DFT results

With PBEsol on HSE06 bands, we obtain for hole-type charge carriers in beta-Ge$_{3}$N$_{4}$ (remark: At their thermal speed the carriers would travel less than 0.5 nm between collisions, so transport in bands, which the calculation assumes, doesn't hold) a 300 K drift mobility of 2.9 cm²/Vs, a weighted carrier mobility at 300 K of 41 cm²/Vs, a diffusivity at 300 K of 0.075 cm²/s, a momentum relaxation time at 300 K of 5.0 fs, a relative contribution of the acoustic branches to electrical resistivity (nearest 5%) of 5 and a m*$_{cond}$(300 K) of 3.0 m_e.